Task: estimate the r2SCAN+U result for Mn3O5 [C2/m] (remark: the magnetic order is undecided).
Answer: highest magnetic moment on any atom 3.39 Bohr magnetons, spontaneous magnetization 1.41 T, absolute spin polarisation at the Fermi level 100 % and energy of the lowest non-ferromagnetic order relative to the ferromagnetic state 0.0 meV per magnetic atom

Task: estimate the r2SCAN+U result for Cr2O3(AsO4) [P21] (remark: the magnetic order is undecided).
Answer: highest magnetic moment on any atom 2.30 Bohr magnetons, spontaneous magnetization 0.24 T and energy of the lowest non-ferromagnetic order relative to the ferromagnetic state 1 meV per magnetic atom

Q: What does r2SCAN give for CsLaMn4N4 [P4/mmm]?
A: The highest magnetic moment on any atom is 3.08 Bohr magnetons, the spontaneous magnetization is 0.00 T, the absolute spin polarisation at the Fermi level is 0.0 % and the energy of the lowest non-ferromagnetic order relative to the ferromagnetic state is -488 meV per magnetic atom.

Task: estimate the r2SCAN result for LaBiFe2O6 [Cm].
Answer: highest magnetic moment on any atom 3.74 Bohr magnetons, spontaneous magnetization 0.00 T and energy of the lowest non-ferromagnetic order relative to the ferromagnetic state -318 meV per magnetic atom